compound, symmetry, theory, result
Cs₂F₄Pd, P4/mmm, DFT (r2SCAN), Vzz(Cs) 6.32 ×10²¹ V/m²; cesium electric field gradient (EFG) asymmetry parameter 0.20; magnitude of the Cs quadrupole coupling constant 0.524 MHz; highest NQR transition frequency for Cs 0.112 MHz; Vzz(F) 14.7 ×10²¹ V/m²; fluorine electric field gradient (EFG) asymmetry parameter 0.06
InIrSr₃, Pmmn, DFT (r2SCAN), Vzz(In) 14.5 ×10²¹ V/m²; indium electric field gradient (EFG) asymmetry parameter 0.39; magnitude of the In quadrupole coupling constant 271 MHz; highest NQR transition frequency for In 44.6 MHz
Na₂O₆OsY, P2₁/c, DFT (r2SCAN), Vzz(Na) -0.65 ×10²¹ V/m²; sodium electric field gradient (EFG) asymmetry parameter 0.20; magnitude of the Na quadrupole coupling constant 1.64 MHz; highest NQR transition frequency for Na 0.823 MHz; Vzz(Y) 2.11 ×10²¹ V/m²; yttrium electric field gradient (EFG) asymmetry parameter 0.42
CuPd₂Rh, R3m, DFT (r2SCAN), Vzz(Rh) -0.61 ×10²¹ V/m²; rhodium electric field gradient (EFG) asymmetry parameter 0.00; Vzz(Cu) -1.30 ×10²¹ V/m²; copper electric field gradient (EFG) asymmetry parameter 0.00; magnitude of the Cu quadrupole coupling constant 6.93 MHz; highest NQR transition frequency for Cu 3.47 MHz
C-type Lu₂O₃, -, DFT (r2SCAN), Vzz(O) 1.51 ×10²¹ V/m²; oxygen electric field gradient (EFG) asymmetry parameter 0.40; magnitude of the O quadrupole coupling constant 0.932 MHz; highest NQR transition frequency for O 0.271 MHz
Ag₂Au₉Sb, P4/mmm, DFT (r2SCAN), Vzz(Ag) 0.25 ×10²¹ V/m²; silver electric field gradient (EFG) asymmetry parameter 0.00; Vzz(Sb) 8.73 ×10²¹ V/m²; antimony electric field gradient (EFG) asymmetry parameter 0.00; magnitude of the Sb quadrupole coupling constant 115 MHz; highest NQR transition frequency for Sb 34.4 MHz
CaMgRh, Pnma, DFT (r2SCAN), Vzz(Ca) 1.09 ×10²¹ V/m²; calcium electric field gradient (EFG) asymmetry parameter 0.05; magnitude of the Ca quadrupole coupling constant 1.08 MHz; highest NQR transition frequency for Ca 0.231 MHz; Vzz(Mg) -0.52 ×10²¹ V/m²; magnesium electric field gradient (EFG) asymmetry parameter 0.12
Zr4Ru3Rh, Pmmm, DFT (r2SCAN), Vzz(Rh) 1.68 ×10²¹ V/m²; rhodium electric field gradient (EFG) asymmetry parameter 0.44
Cl₆FeIr, P3̄1c, r2SCAN+U+rVV10, Vzz(Fe) 0.52 ×10²¹ V/m²; iron electric field gradient (EFG) asymmetry parameter 0.00; Vzz(Cl) -16.2 ×10²¹ V/m²; chlorine electric field gradient (EFG) asymmetry parameter 0.90; magnitude of the Cl quadrupole coupling constant 31.9 MHz; highest NQR transition frequency for Cl 18.0 MHz
MoSe₄Te₄W₃, P3m1, r2SCAN+rVV10, Vzz(Mo) -4.43 ×10²¹ V/m²; molybdenum electric field gradient (EFG) asymmetry parameter 0.00; magnitude of the Mo quadrupole coupling constant 2.36 MHz; highest NQR transition frequency for Mo 0.707 MHz
Ni₂Zn₃Zr₂, C2/m, DFT (r2SCAN), Vzz(Zr) -3.86 ×10²¹ V/m²; zirconium electric field gradient (EFG) asymmetry parameter 0.80; magnitude of the Zr quadrupole coupling constant 16.4 MHz; highest NQR transition frequency for Zr 4.49 MHz; Vzz(Ni) 3.92 ×10²¹ V/m²; nickel electric field gradient (EFG) asymmetry parameter 0.53
AsCsSn, C2/m, r2SCAN+rVV10, Vzz(Cs) -6.00 ×10²¹ V/m²; cesium electric field gradient (EFG) asymmetry parameter 0.52; magnitude of the Cs quadrupole coupling constant 0.497 MHz; highest NQR transition frequency for Cs 0.104 MHz; Vzz(Sn) 19.5 ×10²¹ V/m²; tin electric field gradient (EFG) asymmetry parameter 0.74